Calculated properties

Crystal; Symmetry; Functional; Result; measured
LaThB2N2; Amm2; DFT-r2SCAN; "mass density 8.45 g cm⁻³; E_coh 6.60 eV atom⁻¹; density of states at the Fermi energy 0.185 per eV per atom"; -
BaPtF4; I4/mcm; DFT-PBE; "mass density 6.21 g cm⁻³; formation energy with respect to competing phases 117 meV atom⁻¹; E_coh 4.48 eV atom⁻¹"; -
YNiTe; P4/nmm; DFT-PBE; "mass density 7.37 g cm⁻³; formation energy with respect to competing phases 249 meV atom⁻¹; E_coh 4.52 eV atom⁻¹; density of states at the Fermi energy 0.58 per eV per atom"; -
monoclinic tungsten(IV) oxide; -; rev-vdW-DF2; "mass density 10.66 g cm⁻³; formation energy with respect to competing phases -9 meV atom⁻¹; density of states at the Fermi energy 0.15 per eV per atom"; density = 10.82 g/cm³ (MoO2 type, monoclinic, X-ray)
BaMnAgAs2; I-4m2; DFT-r2SCAN; "mass density 6.27 g cm⁻³; E_coh 3.51 eV atom⁻¹; density of states at the Fermi energy 0.258 per eV per atom"; -
NiAgSn2; P-3m1; DFT-r2SCAN; "mass density 8.46 g cm⁻³; formation energy with respect to competing phases 41 meV atom⁻¹; E_coh 3.57 eV atom⁻¹; density of states at the Fermi energy 0.38 per eV per atom"; -
NaPaN2; R-3m; r2SCAN+rVV10; "mass density 7.63 g cm⁻³; formation energy with respect to competing phases -117 meV atom⁻¹; E_coh 5.86 eV atom⁻¹"; -
Ta2Be2CN2; R-3m; DFT-r2SCAN; "mass density 11.14 g cm⁻³; formation energy with respect to competing phases 177 meV atom⁻¹; E_coh 6.71 eV atom⁻¹; density of states at the Fermi energy 0.03 per eV per atom"; -